Simulation summary

ZnY<sub>2</sub>Se in #63 by DFT (r2SCAN) => volume of the unit cell 381.4 Å³, number of atoms in the cell 16
Al<sub>2</sub>Mg<sub>3</sub>O<sub>6</sub> in #160 by hybrid DFT (HSE06) => unit-cell volume (hexagonal axes) 343.6 Å³, number of atoms in the cell 33, volume per atom 10.41 Å³
CaGe<sub>2</sub>S<sub>2</sub> in #164 by DFT-PBEsol => volume of the conventional unit cell (Z = 1) 120.2 Å³
Rh<sub>2</sub>AlSi in #123 by rSCAN => unit cell volume (Z = 1) 53.00 Å³
GaAlAsBi in #24 by DFT-PBEsol => volume of the unit cell 430.7 Å³, number of formula units Z 4
Au3Ag2CuIn2 in Cm by DFT-PBEsol => volume of the conventional unit cell 281.6 Å³, number of formula units Z 2
Bi<sub>2</sub>Se<sub>3</sub> in #12 by SCAN+rVV10 => conventional cell volume 288.8 Å³, number of atoms in the cell 10
Mn<sub>6</sub>Ta<sub>3</sub>Ti<sub>3</sub>Ge<sub>2</sub>Si<sub>4</sub> in #189 by DFT (r2SCAN) => volume of the conventional unit cell (18 atoms) 262.3 Å³